compound & symmetry & case & theory & result \\
\hline
AlPoBr & P2$_{1}$/c & - & r2SCAN shifted to the HSE06 gap + SOC & calculated offset of the absorption onset above the band gap 0.09 eV; energy at which direct absorption first reaches 10 per micrometre 3.05 eV; 589 nm absorption coefficient due to k-conserving transitions 0.00 per μm; maximum theoretical PV efficiency for a 0.5-micrometer-thick absorber (direct absorption only) 10.5 % \\
YCuMgTe$_{3}$ & P2$_{1}$/m & - & r2SCAN+rVV10 & main component V$_{zz}$ of the EFG tensor at Mg -0.071 ×10²¹ V/m²; magnesium electric field gradient (EFG) asymmetry parameter 0.71; absolute value of eQV_zz/h at the magnesium nucleus 0.344 MHz; highest nuclear quadrupole resonance frequency of magnesium 0.095 MHz \\
LaSeF (lanthanum fluoroselenide) & P6$_{3}$/mmc & mobile electrons & HSE06 + SOC & Seebeck coefficient S at room temperature and doping concentration 1e+18 cm⁻³ -364 μV K⁻¹; Seebeck coefficient S at room temperature and doping concentration 1e+19 cm⁻³ -177 μV K⁻¹; Seebeck coefficient S at room temperature and doping concentration 1e+20 cm⁻³ -53 μV K⁻¹ \\
La$_{4}$PNSe$_{2}$ & P2/m & - & r2SCAN+rVV10 & unscreened Drude ħω_p 3.08 eV; minimum unscreened plasma energy over polarizations 2.66 eV; lowest plasmon frequency 1.61 eV; photon-energy span of the clear window above the plasmon 0.00 eV; solar absorptivity of the opaque material 64 %; daylight transmission at 10 nm thickness 78 % \\